Simulation summary

DFT (PBEsol) gives C15 ZrV2 a cell volume V of 382.1 Å³ and a number of atoms in the cell of 24.
SevenNet-0 (machine-learned potential) predicts that Sc2Mn3ZnCd3 in Cm has a cell volume V of 310.4 Å³, a number of atoms in the cell of 18 and a volume per atom of 17.24 Å³.
GFN1-xTB (tight binding) predicts that Sn7Si in #156 has a cell volume V of 260.1 Å³ and a number of formula units Z of 1.
SOGGA gives MnHgCl2 in #12 a cell volume V (8 atoms) of 198.5 Å³.
DFT (PBEsol) gives Pb6SSe2Te3 in P3m1 a cell volume V (Z = 1) of 467.1 Å³.
DFT (PBE) gives PrFeB4 in #65 a cell volume V (Z = 4) of 247.7 Å³.
r2SCAN meta-GGA gives CrPt2Au in #123 a cell volume V (Z = 1) of 61.80 Å³.
PET-OMat-S+D3(BJ) (machine-learned potential) predicts that Bi4Te3 in #12 has a cell volume V of 473.9 Å³, a number of formula units Z of 2 and a volume per atom of 33.85 Å³.
SevenNet-0 (machine-learned potential) predicts that UCo2 in #227 has a cell volume V of 331.0 Å³ and a number of formula units Z of 8.
r²SCAN+rVV10 predicts that La3Mg2Bi6 in #12 has a cell volume V of 1397 Å³, a number of formula units Z of 4 and a volume per atom of 31.76 Å³.
r2SCAN meta-GGA gives V5Ru4Pt in #123 a cell volume V (10 atoms) of 137.9 Å³.
DFT (PBE) predicts that Sr2Bi2O4BrCl in #38 has a cell volume V (20 atoms) of 431.6 Å³.